Computed values

We ran PBEsol+DMFT on Mg2RuGa (space group P63/mmc) and found that its Sommerfeld parameter γ is 4.292 mJ/(mol K²). When SrNbNiAs2 (space group I-4m2) is calculated with r²SCAN, the energy above the convex hull is 85 meV/atom, the cohesive energy Ec is 4.51 eV atom⁻¹, the density of states at the Fermi level is 0.69 per eV per atom, the bare electronic specific heat coefficient γ is 8.15 mJ/(mol K²) and the mass per unit volume is 6.20 g cm⁻³. When Mg3BeSe4 (space group P-43m) is calculated with PBEsol, the orientationally averaged electronic relative permittivity εr,∞ is 5.177, the αV/3 (300 K) is 6.102 10⁻⁶/K, the Grüneisen coefficient at a temperature of 300 K is 0.630, the constant-pressure heat capacity at 300 K is 179.76 J/(mol K), the third-law entropy at 298.15 K is 243.76 J/(mol K) and the direction-averaged n(0) is 2.275. When Ag2FeScO4 (space group P-3m1) is calculated with r2SCAN+U, the vibrational entropy at 50 K is 20.0 J/(mol K), the vibrational entropy at 100 K is 57.6 J/(mol K), the vibrational entropy at 200 K is 128.8 J/(mol K), the vibrational entropy at 298 K is 188.0 J/(mol K), the vibrational entropy at 600 K is 312.0 J/(mol K) and the vibrational entropy at 1000 K is 410.4 J/(mol K).